First-principles data

crystal & space group & case & method & remark & surface formation energy [J/m2] \\
\hline
As1 Cr1 & Pnma & (010) face, 7.2 Å slab & r²SCAN & doubtful: it includes the strain energy of another functional's geometry & 1.1 \\
Ca2 In1 N1 & P6$_3$/mmc & (0001) face & r2SCAN+rVV10 & - & 0.8 \\
rock-salt ScN & Fm-3m & (001) surface, 13.5 Å film & PBE & - & 1.2 \\
Ho1 O3 Sc1 & Pnma & (102) face & r²SCAN & - & 1.6 \\
orthorhombic MnCoSi & - & (010) face, 5.4 Å slab & PET-OMat-S (machine-learned potential) & - & 2.4 \\
Ba2PbB6O12 & R-3 & (10-14) surface & r2SCAN+rVV10 & - & 0.5 \\
Rh3 V1 & Pm$\bar{3}$m & (221) face & r2SCAN+rVV10 & - & 3.1 \\
Ge4Si3C & P3m1 & (11-20) surface, 9.5 Å film & PW91 & doubtful: it includes the strain energy of another functional's geometry & 0.7 \\